With r2SCAN+rVV10, we obtain for Ge32Se44S24 glass (remark: a learned potential made the glass) a S_vib at T = 300 K of 4.35 k_B per atom and a zero-point energy per atom of 33.9 meV/atom.
With r2SCAN+rVV10, we obtain for P13Se87 glass (remark: a learned potential made the glass) a S_vib at T = 300 K of 5.06 k_B per atom and a zero-point energy per atom of 28.0 meV/atom.
Calculations on amorphous Si–Y–O–N (32.5 at.% Si, 3.2 at.% Y, 53.4 at.% O and 10.9 at.% N) with r2SCAN+rVV10 (remark: a learned potential made the glass) yield a S_vib at T = 300 K of 1.65 k_B per atom and a zero-point energy per atom of 103 meV/atom.
With r2SCAN+rVV10, we obtain for amorphous Ta71Hf29 oxide (remark: a learned potential made the glass) a S_vib at T = 300 K of 2.44 k_B per atom and a zero-point energy per atom of 70.9 meV/atom.
Calculations on 83.9HfO2–7.5La2O3–8.6SiO2 glass (mol%) with r2SCAN+rVV10 (remark: a learned potential made the glass) yield a S_vib at T = 300 K of 2.49 k_B per atom and a zero-point energy per atom of 68.2 meV/atom.
Calculations on 41.8B2O3–58.2SiO2 glass (mol%) with r2SCAN+rVV10 (remark: a learned potential made the glass) yield a S_vib at T = 300 K of 1.67 k_B per atom and a zero-point energy per atom of 119 meV/atom.
Calculations on glassy Fe69P24Co7 with DFT (r2SCAN) (remark: a learned potential made the glass) yield a S_vib at T = 300 K of 3.38 k_B per atom and a zero-point energy per atom of 40.4 meV/atom.
Calculations on amorphous B53Mg47 oxynitride with 32% N with r2SCAN+rVV10 (remark: a learned potential made the glass) yield a S_vib at T = 300 K of 1.58 k_B per atom and a zero-point energy per atom of 108 meV/atom.